Simulation summary

compound	symmetry	method	remark	result
HgSb2	I41/amd	r2SCAN meta-GGA	-	conventional cell volume 328.9 Å³; number of atoms in the cell 12
FeMnB	Fmmm	GGA-PBE	-	conventional cell volume 215.6 Å³; number of formula units Z 8; volume per atom 8.984 Å³
HfTa3Nb2Ru6	P4mm	HSE06 hybrid DFT	-	unit cell volume (12 atoms) 190.6 Å³
ZrSnO3	R-3	r²SCAN+U+rVV10	-	unit-cell volume (hexagonal axes, 30 atoms) 516.9 Å³
CdZnTe2	P3m1	PET-OMAD-S (machine-learned potential)	-	volume of the conventional unit cell 124.3 Å³; number of formula units Z 1; volume per atom 31.07 Å³
Y2Zr2N3	C2/m	r2SCAN meta-GGA	-	conventional cell volume 428.7 Å³; number of formula units Z 4
AlB5N4As2	P3m1	GFN1-xTB (tight binding)	-	unit cell volume 131.6 Å³; number of atoms in the cell 12; volume per atom 10.97 Å³
inverse spinel Co2SnO4	Imma	GGA-PBE	not the ground state	cell volume 332.3 Å³; number of formula units Z 4
BaPtBiO6	P312	GGA-PBEsol	-	conventional cell volume (9 atoms) 146.2 Å³
CrZr4NbN6	P-3m1	GGA-PBEsol	-	unit cell volume (Z = 1) 131.0 Å³; volume per atom 10.91 Å³
CaCu4As2	R-3m	r²SCAN+SOC	-	unit cell volume (hexagonal axes) 333.1 Å³; number of atoms in the cell 21
SrLa3MgAlO8	Amm2	HSE06 hybrid DFT	-	unit cell volume 365.7 Å³; number of formula units Z 2